Calculated properties

Task: estimate the r2SCAN meta-GGA result for ScAlSi (space group P$\bar{6}$2m).
Answer: theoretical bandgap 0.00 eV

Q: What does HSE06 hybrid DFT give for C$_{15}$H$_{10}$Br$_4$N$_2$ (space group P$\bar{1}$)?
A: The theoretical bandgap is 3.33 eV.